r²SCAN-L predicts that InSi (space group Cmcm) has a unit cell volume (Z = 4) of 179.3 Å³ and a volume per atom of 22.42 Å³.
r2SCAN predicts that PtPbAsO6 (space group P312) has a unit cell volume of 113.3 Å³ and a number of atoms in the cell of 9.